Task: estimate the WC result for CoNi2Ge [P4/mmm] (remark: other calculations of this phase find no net moment).
Answer: net moment 1.00 μB/formula unit

Q: What does r2SCAN+rVV10 give for Sr3Ga2O5I2 [I4/mmm, tetragonal]?
A: The net moment is 0.00 μB/formula unit.

Q: What does r2SCAN+rVV10 give for AlGeBi [P1]?
A: The net moment is 0.00 μB/formula unit.

Q: What does DFT-PBEsol give for NiZrO3 [R-3, rhombohedral] (remark: other calculations of this phase find no net moment)?
A: The net moment is 2.0 μB/formula unit.

Q: What does DFT-r2SCAN give for Sc4TiMnPt6 [P-3m1, trigonal] (remark: another spin order may be lower)?
A: The net moment is 3.80 μB/formula unit.

Q: What does r2SCAN+rVV10 give for HfZrOsCo [F-43m, cubic] (remark: another spin order may be lower)?
A: The net moment is 1.10 μB/formula unit.

Q: What does r2SCAN+U give for Ba2GdMoO6 [C2/m, monoclinic]?
A: The net moment is 0.00 μB/formula unit.

Q: What does PW91 give for K2NiF4-type distrontium ruthenate?
A: The net moment is 0.29 μB/formula unit.

Task: estimate the HSEsol result for Ag2Al2TeS3 [C2, monoclinic].
Answer: net moment 0.00 μB/formula unit

Q: What does optB86b-vdW give for CaCo4O8 [R-3m, rhombohedral] (remark: another spin order may be lower)?
A: The net moment is 2.05 μB/formula unit.

Task: estimate the DFT-r2SCAN result for K2NbAs2 [Ibam, orthorhombic] (remark: the magnetic order is undecided).
Answer: net moment 0.00 μB/formula unit

Q: What does r2SCAN+U give for NaFe5O8 [P4332] (remark: the magnetic order is undecided)?
A: The net moment is 5.00 μB/formula unit.